Computed values

Ni4W in I4/m; r²SCAN; net magnetic moment μ 0.00 μB/atom
w-AlN, carbon atom occupying a nitrogen lattice site next to a boron atom occupying an aluminum lattice site (C_N–B_Al); HSE (remark: B_Al–C_N(+5) has rearranged away from the named sites; B_Al–C_N(+5) may not be converged); M_tot (q = +5) 0 Bohr magnetons
Pt3Se4 in R-3m, at 1 GPa; r²SCAN; density of electronic states g(E) within roughly 0.2 eV on either side of the Fermi level 0.312 states/eV per atom
Ru2YGeP in I4mm; r²SCAN; principal component of the electric field gradient at the germanium site 6.18 ×10²¹ V/m²; germanium electric field gradient (EFG) asymmetry parameter 0.00; magnitude of CQ(Ge) 29.3 MHz; Ge NQR frequency ν_NQR (highest line) 4.88 MHz; principal component of the electric field gradient at the phosphorus site 3.56 ×10²¹ V/m²; phosphorus electric field gradient (EFG) asymmetry parameter 0.00
B2 SrO, p-type conduction; HSE06 + spin-orbit coupling; maximum power factor divided by relaxation time at room temperature 30 ×10¹⁰ W/(m K² s); maximum power factor divided by relaxation time at 600 K 83 ×10¹⁰ W/(m K² s); maximum power factor divided by relaxation time at 900 K 120 ×10¹⁰ W/(m K² s)
C22H20N2O3 in P1; r2SCAN+rVV10 shifted to the HSE06 gap; E_onset (direct absorption, α = 1/μm) 3.16 eV; theoretical onset energy in excess of the band gap Eg 0.00 eV; E_onset (direct absorption, α = 10/μm) 4.82 eV; direct optical absorption coefficient α at λ = 589 nm 0.00 per μm; η_max of an ideal 0.5 μm thick solar cell (direct transitions only) 0.6 %
ordered TaW0.5Mo1.5 in Amm2; GGA-PBEsol; lowest zone-centre optic mode frequency (negative when imaginary) 123.5 cm-1; λep 0.250; electron mean free path at room temperature 18.23 nm
Ru4FeSr10O20 in I4/m, for T = 300 K; r2SCAN+U; force from third-order IFCs as % of that from second-order IFCs at classical thermal displacements 16; Γ_4ph as a percentage of Γ_total for heat-carrying phonons 12
RuMo3 in Immm; SevenNet-l3i5 (machine-learned potential); lowest zone-centre optic mode frequency (negative when imaginary) 93.45 cm-1
HfPtLi4O6 in C2; r²SCAN; principal component of the electric field gradient at the hafnium site 4.25 ×10²¹ V/m²; hafnium electric field gradient (EFG) asymmetry parameter 0.47; magnitude of CQ(Hf) 346 MHz; Hf NQR frequency ν_NQR (highest line) 72.5 MHz
NpCdK2O6 in Fm-3m; HSE; theoretical bandgap Eg for a single spin orientation 2.88 eV
Ti2NiO5 in C2/c; r2SCAN+U; average electron effective mass 2.80 m_0